Simulation summary

compound; space group; system; functional; remark; result
RbK3Zn4Br12; R32; -; r2SCAN+rVV10; -; "electric field gradient Vzz at Rb 0.129 ×10²¹ V/m²; Rb-site field-gradient asymmetry parameter 0.00; magnitude of the Rb quadrupole coupling constant 0.415 MHz; max. NQR freq. (Rb) 0.208 MHz; electric field gradient Vzz at K 0.33 ×10²¹ V/m²; K-site field-gradient asymmetry parameter 0.80"
Mg3CdO4; Cmmm; -; r2SCAN+D3(BJ)-ATM; -; me* 0.31 m0
NaBa4Sb3O12; Im-3m; N on O's site, site 12d at 0.25 0 0.5; DD-RSH-CAM; -; "trap level Et − Ev (+1/0) 2.39 eV; trap depth Ec − Et (+1/0) 2.68 eV; trap level Et − Ev (0/-1) 3.17 eV; trap depth Ec − Et (0/-1) 1.89 eV"
orthorhombic OsSm3O7; Cmcm; -; HSE; 4f levels left out; calculated Eg 2.50 eV
monoclinic C4H4BrN2NaO3; C2/c; -; r2SCAN+rVV10; -; "phonon free energy at 50 K 170 meV per atom; phonon free energy at 100 K 168 meV per atom; phonon free energy at 200 K 159 meV per atom; phonon free energy at 298 K 146 meV per atom; phonon free energy at 600 K 83 meV per atom; phonon free energy at 1000 K -42 meV per atom"
rhombohedral PbTl6Cl8; R-3; -; r2SCAN+rVV10; -; me* 1.20 m0
monoclinic tungsten diphosphide; C2/m; -; r²SCAN; -; "11 component of the elastic stiffness tensor in Voigt notation 444 GPa; 12 component of the elastic stiffness tensor in Voigt notation 66.9 GPa; 13 component of the elastic stiffness tensor in Voigt notation 136 GPa; 22 component of the elastic stiffness tensor in Voigt notation 325 GPa; 23 component of the elastic stiffness tensor in Voigt notation 120 GPa; 33 component of the elastic stiffness tensor in Voigt notation 406 GPa"
monoclinic Zr8C2N3; C2/m; (1 1 0) face, outermost layer 2 Zr, subsurface CN; r²SCAN; -; workfunction 2.89 eV
orthorhombic ZnCd2Se2S; Cmc2_1; Li_Zn center; r2SCAN+rVV10 with HSE06 band edges; -; "trap level Et − Ev (0/-1) 0.09 eV; trap depth Ec − Et (0/-1) 1.93 eV"
trigonal CuTmTe2; P3m1; -; HSE; -; "phonon thermal conductivity along a at 300 K from the BTE with HSE06 force constants 2.92 W/(m·K); κL along b at 300 K (BTE, HSE06) 2.92 W/(m·K); c-axis lattice thermal conductivity at 300 K from the Boltzmann transport equation with HSE06 2.33 W/(m·K); phonon mean free path at 50% cumulative lattice thermal conductivity at 300 K (BTE, HSE06) 56.2 nm; directionally averaged lattice thermal conductivity κL of the isotopically pure crystal at 300 K from the HSE06 phonon BTE 2.74 W/(m·K); HSE06-BTE ratio of four-phonon to total scattering for heat-conducting modes at T = 300 K 12.0 %"
orthorhombic Zn2AuLaGe; Imm2; -; r²SCAN; -; "La 5d projected DOS at the Fermi level (states/eV per La atom) 0.67; La 4f projected DOS at the Fermi level (states/eV per La atom) 0.086; Au 5d projected DOS at the Fermi level (states/eV per Au atom) 0.065; Zn 3d projected DOS at the Fermi level (states/eV per Zn atom) 0.009; Ge 4s projected DOS at the Fermi level (states/eV per Ge atom) 0.030; Ge 4p projected DOS at the Fermi level (states/eV per Ge atom) 0.24"
orthorhombic MnBa2Se3; Pnma; -; r2SCAN+rVV10; -; incompressibility 42 GPa
tetragonal BiZrY; I4/mmm; -; r2SCAN+rVV10; -; ρ × λ (worst axis) 41.2 ×10⁻¹⁶ Ω m²
ZrCuSiAs-type ZnLaAsO; P4/nmm; calculated at 300 K; r²SCAN; -; "cubic-to-harmonic force ratio in percent at classical thermal displacements 18; percentage contribution of four-phonon processes to the scattering of heat-carrying phonons 7; tunnelling contribution as a percentage of thermal conductivity 3"
orthorhombic Al3Ag4; Immm; (1 0 0) face, 7.6 Å thick; WC; doubtful: it includes the strain energy of another functional's geometry; surface energy σ 1.11 J m-2
rhombohedral InZn2Ca4; R-3m; -; r²SCAN; -; "11 component of the elastic stiffness tensor in Voigt notation 49.6 GPa; 12 component of the elastic stiffness tensor in Voigt notation 26.0 GPa; 13 component of the elastic stiffness tensor in Voigt notation 10.9 GPa; 33 component of the elastic stiffness tensor in Voigt notation 52.5 GPa; 44 component of the elastic stiffness tensor in Voigt notation 16.4 GPa; 14 component of the elastic stiffness tensor in Voigt notation -3.6 GPa"
hexagonal Nb4B2SnTe; P-6m2; +1.2% strain applied along the [11-20] axis; r²SCAN; -; minimum optical phonon frequency ω_min at the Γ point (imaginary modes negative) 87.99 cm⁻¹
rhombohedral BaSiH6; R-3m; -; r²SCAN; -; formation energy -0.31 eV atom⁻¹
tetragonal ZrGeAs; P4/nmm; -; r²SCAN; -; cell volume per atom 18.9 Å³/atom
C3BrN; P21/m; -; vdW-DF3-opt1; doubtful: it relaxed to a cell whose proportions differ from the given one's by over 8%; minimum optical phonon frequency ω_min at the Γ point (imaginary modes negative) 41.70 cm⁻¹
cubic InRhTb4; F-43m; -; r²SCAN; -; "R(450 nm) 56 %; R(550 nm) 51 %; R(633 nm) 45 %; R(650 nm) 45 %"
monoclinic HfLi2K2S4; C2/m; -; r²SCAN; -; cell volume per atom 21.3 Å³/atom
orthorhombic Al2CuW; Cmmm; -; r²SCAN; -; calculated Eg 0.00 eV
Na3Fe2S4; Pnma; -; r²SCAN; -; "largest magnetic moment from the spin density integrated over an atomic sphere 3.36 μB; avg. spin splitting (VBM − 1 eV to VBM) 0.016 eV; splitting between spin-up and spin-down bands averaged over the bottom 1 eV of empty states 0.006 eV"
SrMg2P2; P-3m1; bands: hse06, direction: fastest, kelvin: 300, field: 100, length: 50, screening: 0.0239; ensemble Monte Carlo (on r2SCAN's valleys corrected by HSE06, with an input set by hand); with an input chosen by hand; "maximum of the electron velocity–field curve 1.198 10⁷ cm/s; field strength at which the electron drift velocity rises to 90% of its maximum 57 kV/cm; electron vd (100 kV/cm) 1.18 10⁷ cm/s; electron ⟨E⟩ at 100 kV/cm 0.317 eV; average electron velocity over the first 50 nm at 100 kV/cm 1.42 10⁷ cm/s; electron drift mobility in the field direction from Monte Carlo simulation 330 cm² V⁻¹ s⁻¹"
TiWB2; Amm2; -; r²SCAN; -; "mass per unit volume 10.27 g/cc; energy above the convex hull of competing phases 11 meV per atom; atomization energy per atom 7.08 eV atom⁻¹; density of states at the Fermi energy 0.18 per eV per atom"
tetragonal GaNi6Mn; P4/mmm; -; r2SCAN+rVV10; -; "electronic DOS in a window of about ±0.4 eV centered on the Fermi energy 0.624 states/eV per atom; spin polarisation near the Fermi level -31.62 %; highest spin magnetic moment among all atomic sites 3.605 μB"
hexagonal AgLuO2; P6_3/mmc; strained +2.25% in shear between [0001] and [1-100]; PET-OMat-S (machine-learned potential); -; "energy relative to the unstrained structure 0.291 meV per atom; shearing stress 0.291 GPa"
monoclinic Ce2PbBr8; C2/m; -; r2SCAN+rVV10; -; "n(Pb 6s) per atom summed over filled states 2.0; Pb 6s-band center vs. VBM (occupied states) -7.41 eV; n(Pb 6p) per atom summed over filled states 1.4; n(Ce 5d) per atom summed over filled states 1.6; n(Ce 4f) per atom summed over filled states 1.2; Ce 4f-band center vs. VBM (occupied states) -0.24 eV"
tetragonal Cs2TeCl4I2; I4/m; -; vdW-DF3-opt1; -; minimum optical phonon frequency ω_min at the Γ point (imaginary modes negative) 19.74 cm⁻¹
Pca21 HfO2(100) on Im-3m Ta(100); -; -; r2SCAN+rVV10; this method missed its lab check; "zero-frequency relative permittivity of the film's bulk crystal in the out-of-plane direction 18.5; bulk electronic dielectric constant of the film material normal to the interface 4.67"
tetragonal Pd2Zr; I4/mmm; (0 0 1) face; r2SCAN+rVV10; -; surface energy σ 2.01 J m-2